Simulation summary

We ran PBEsol+SOC on MgCu2-type BaPt₂ and found that its total e–ph coupling constant is 0.34, its share of the total EPC constant due to the three lowest-frequency phonon branches is 30 %, its critical temperature for superconductivity is 0.00 K, its T_c (anisotropic) is 0.11 K, its phonon-enhanced Sommerfeld coefficient is 4.8 mJ/(K² mol of formula units) and its D(E_F) including both spins is 0.51 per eV per atom.

We ran r2SCAN meta-GGA on Mg2PdGa (space group P63/mmc) and found that its Pd–Ga nearest-neighbor distance is 2.52 Å and its Mg–Mg nearest-neighbor distance is 2.88 Å.